First-principles data

F7SnY (P21/c), S-on-F substitution, 4e site (0.02, 0.74, 0.95) by r2SCAN with HSE06 band edges (remark: further charges may be stable) → zero phonon line (hole capture at charge -1) 4.96 eV, relaxation energy (hole capture at charge -1) 1.48 eV, mean phonon energy (hole capture at charge -1) 42 meV, lower bound on the Huang Rhys factor (hole capture at charge -1) 35.1, emission peak if radiative (hole capture at charge -1) 3.48 eV